| crystal | symmetry | method | remark | result |
|---|---|---|---|---|
| titanium vanadium nitride (Ti3VN) | P2/m | r²SCAN | - | magnetic moment 1.54 μB/formula unit |
| iron cobalt palladium silicide (FeCoPd4Si10) | C2/m | HSE12s | another spin order may be lower | magnetic moment 3.90 μB per formula unit |
| thallium hafnium zirconium sulfide (TlHf2ZrS6) | Cm | r²SCAN | - | net magnetic moment 0.00 μB per formula unit |
| Na3NbO4 | I-43m | r²SCAN | - | magnetic moment per formula unit 0.00 μB |
| ScIn2CrO6 | R3 | WC | other calculations of this phase find no net moment | magnetic moment 3.0 μB/formula unit |
| YScNi10 | Pmmm | r²SCAN | - | net magnetic moment 3.79 μB/formula unit |
| lanthanum manganese zinc germanide (LaMnZnGe2) | I-4m2 | r²SCAN | - | total spin moment 3.6 μB/formula unit |
| GaAgCoSe2S | P1 | LDA | not the ground state | total magnetic moment 2.75 μB per formula unit |